First-principles data

When Ba3CaLa2Cu6O13 (Cm) is calculated with DFT (r2SCAN), the unit-cell volume is 713.0 Å³ and the number of atoms in the cell is 50.
When Zn4Se3Te (Pmm2) is calculated with rVV10, the unit cell volume is 195.0 Å³ and the number of formula units Z is 1.
We ran DFT (r2SCAN) on Tm2Ru3Al (P6_3/mmc) and found that its unit-cell volume (12 atoms) is 209.9 Å³ and its volume per atom is 17.49 Å³.
When HgCN2 (R-3m) is calculated with hybrid DFT (HSE06), the volume of the conventional unit cell (hexagonal axes) is 169.5 Å³ and the number of formula units Z is 3.